HSE06, as a correction to r2SCAN+rVV10 predicts that the (011) surface of Ag2CuAsO4 in P1 has a surface ionization potential from the HSE06 hybrid functional of 5.81 eV and a surface hybrid-functional (HSE06) electron affinity at the most stable facet of 4.74 eV.
HSE06, as a correction to r2SCAN+rVV10 gives the (010) surface of CsTbZnSe3 in Cmcm (remark: 4f levels left out) a surface ionization potential from the HSE06 hybrid functional of 3.39 eV and a surface hybrid-functional (HSE06) electron affinity at the most stable facet of 0.41 eV.
HSE06, as a correction to r2SCAN+rVV10 gives the (001) surface of AgIn2SbTe2 in I-4m2 a surface ionization potential from the HSE06 hybrid functional of 5.10 eV and a surface hybrid-functional (HSE06) electron affinity at the most stable facet of 4.60 eV.
HSE06, as a correction to r2SCAN+rVV10 predicts that the (111) surface of Ca2DyRuO6 in C2/m (remark: about 0.8 eV less on a face of like energy; 4f levels left out) has a surface ionization potential from the HSE06 hybrid functional of 6.25 eV and an E_vac − EC (HSE06) of 3.85 eV.